monoclinic yttrium oxide [#12], Ca<sub>Y</sub> center, Wyckoff 4i, x = 0.19, y = 0, z = 0.14, growth conditions giving the defect its lowest formation energy / r2SCAN with HSE06 band edges / formation energy (charge 0, Fermi level at VBM): 1.65 eV / formation energy (charge -1, Fermi level at VBM): 2.48 eV
bismuthinite (bismuth sulfide) [#62], S<sub>Bi</sub> center, 4c site (0.01, 0.25, 0.17), most favorable growth conditions for this defect / r2SCAN+rVV10 with HSE06 band edges / formation energy (charge +1, Fermi level at VBM): 0.05 eV / formation energy (charge 0, Fermi level at VBM): 1.22 eV / formation energy (charge -1, Fermi level at VBM): 1.94 eV
chalcopyrite zinc tin nitride, N<sub>Zn</sub> center, Δμ from equilibrium with the host's decomposition products / r2SCAN with HSE06 band edges / formation energy (charge +3, Fermi level at VBM): 4.41 eV / formation energy (charge +2, Fermi level at VBM): 5.09 eV / formation energy (charge -1, Fermi level at VBM): 7.66 eV
bismuth vanadate [#60], Sn<sub>Bi</sub> center, optimal growth conditions for forming the defect / r2SCAN with HSE06 band edges / formation energy (charge -1, Fermi level at VBM): 3.77 eV